{"compound": "TiSn3O8", "space_group": "#71", "method": "r2SCAN", "temperature coefficient of the band gap at 300 K [meV/K]": -0.37, "ΔEg(ZPR) [meV]": -441, "band gap renormalization at 300 K [meV]": -484, "Eg(300 K) − Eg(0 K) [meV]": -43, "mean ε∞": 4.70}